Simulation summary

At the r2SCAN meta-GGA level, Na2MgRh2O6 (C2/m) shows an E_above_hull of 16 meV/atom, a cohesion energy of 4.44 eV/atom, a density of states at the Fermi energy of 0.18 per eV per atom, a bare linear specific-heat coefficient γb of 4.6 mJ/(mol K²) and a theoretical density of 4.89 g/cm3.
At the PBEsol+DMFT level, Pt2Ni9Ge (I4/mmm) (I4/mmm order with 56% unlike pairs) shows an electronic specific-heat coefficient γ of 101.82 mJ/(mol K²).
According to r2SCAN meta-GGA, Mn3Co2 (#166) has an E_above_hull of 85 meV/atom, a cohesion energy of 3.95 eV/atom, a density of states at the Fermi energy of 0.71 per eV per atom, a bare linear specific-heat coefficient γb of 8.30 mJ/(mol K²) and a theoretical density of 7.61 g/cm3.
At the r2SCAN+rVV10 level, Ag6SbBr12 (#148) shows an E_above_hull of 40 meV/atom, a cohesion energy of 2.48 eV/atom, a density of states at the Fermi energy of 0.36 per eV per atom, a bare linear specific-heat coefficient γb of 16.0 mJ/(mol K²), a theoretical density of 5.44 g/cm3 and a formation enthalpy with spin-orbit coupling of -0.392 eV/atom.
According to r2SCAN+rVV10, Cs2TeBr (#63) has an E_above_hull of 128 meV/atom, a cohesion energy of 2.84 eV/atom, a density of states at the Fermi energy of 0.09 per eV per atom, a bare linear specific-heat coefficient γb of 0.80 mJ/(mol K²), a theoretical density of 3.87 g/cm3 and a formation enthalpy with spin-orbit coupling of -1.451 eV/atom.
At the r2SCAN meta-GGA level, SrPd5Si2 (#71) shows an E_above_hull of 2 meV/atom, a cohesion energy of 4.69 eV/atom, a density of states at the Fermi energy of 0.38 per eV per atom, a bare linear specific-heat coefficient γb of 7.20 mJ/(mol K²) and a theoretical density of 8.15 g/cm3.
According to r2SCAN meta-GGA, MgIn2TiO6 (#146) has a vib. entropy (50 K) of 9 J/(mol K), a vib. entropy (100 K) of 39 J/(mol K), a vib. entropy (200 K) of 114 J/(mol K), a vib. entropy (298 K) of 182 J/(mol K), a vib. entropy (600 K) of 332 J/(mol K) and a vib. entropy (1000 K) of 454 J/(mol K).
According to r2SCAN meta-GGA, ordered Mg0.5Zn0.5Pt2Al (#166) has an E_above_hull of 59 meV/atom, a cohesion energy of 5.03 eV/atom, a density of states at the Fermi energy of 0.36 per eV per atom, a bare linear specific-heat coefficient γb of 3.44 mJ/(mol K²), a theoretical density of 13.2 g/cm3 and a formation enthalpy with spin-orbit coupling of -0.856 eV/atom.
According to PBEsol+DMFT, MgScTi (#129) (in the MgScZr lattice) has an electronic specific-heat coefficient γ of 11.127 mJ/(mol K²).
At the PBEsol+DMFT level, Ta2TiSiC4 (#156) ((10-10)-plane biaxial strain: -1%) shows an electronic specific-heat coefficient γ of 11.296 mJ/(mol K²).
According to r2SCAN+rVV10, TlPtSe (#12) has an E_above_hull of 27 meV/atom, a cohesion energy of 4.09 eV/atom, a density of states at the Fermi energy of 0.15 per eV per atom, a bare linear specific-heat coefficient γb of 1.05 mJ/(mol K²), a theoretical density of 10.75 g/cm3 and a formation enthalpy with spin-orbit coupling of -0.325 eV/atom.
According to r2SCAN meta-GGA, Ca2ZnAsN (P21/m) has a heat capacity at 50 K and constant volume of 27.0 J/(mol K), a heat capacity at 100 K and constant volume of 66.0 J/(mol K), a heat capacity at 200 K and constant volume of 100.0 J/(mol K), a heat capacity at 298 K and constant volume of 111.5 J/(mol K), a heat capacity at 600 K and constant volume of 121.0 J/(mol K) and a heat capacity at 1000 K and constant volume of 123.5 J/(mol K).
At the r2SCAN meta-GGA level, Ba2SrPt4Sn3 (P-4m2) shows an E_above_hull of 94 meV/atom, a cohesion energy of 4.68 eV/atom, a density of states at the Fermi energy of 0.52 per eV per atom, a bare linear specific-heat coefficient γb of 12.4 mJ/(mol K²), a theoretical density of 9.69 g/cm3 and a formation enthalpy with spin-orbit coupling of -0.803 eV/atom.
At the r2SCAN meta-GGA level, Sc5HfAg4 (#123) shows an E_above_hull of 27 meV/atom, a cohesion energy of 3.99 eV/atom, a density of states at the Fermi energy of 0.78 per eV per atom, a bare linear specific-heat coefficient γb of 18.4 mJ/(mol K²), a theoretical density of 6.74 g/cm3 and a formation enthalpy with spin-orbit coupling of -0.195 eV/atom.
At the r2SCAN meta-GGA level, Y4IrSi3 (#25) shows an E_above_hull of 43 meV/atom, a cohesion energy of 5.60 eV/atom, a density of states at the Fermi energy of 0.61 per eV per atom, a bare linear specific-heat coefficient γb of 11.44 mJ/(mol K²), a theoretical density of 5.99 g/cm3 and a formation enthalpy with spin-orbit coupling of -0.901 eV/atom.
According to r2SCAN meta-GGA, MoCrNi2 (I4/mmm) has an E_above_hull of 114 meV/atom, a cohesion energy of 4.53 eV/atom, a density of states at the Fermi energy of 0.89 per eV per atom, a bare linear specific-heat coefficient γb of 8.44 mJ/(mol K²) and a theoretical density of 9.02 g/cm3.